Simulation summary

Q: What does r2SCAN meta-GGA give for Li8IrO6 (R-3)?
A: The density ρ is 4.57 g/cm³, the E_compound − E_competing phases is 7 meV/atom and the atomization energy per atom is 4.26 eV atom⁻¹.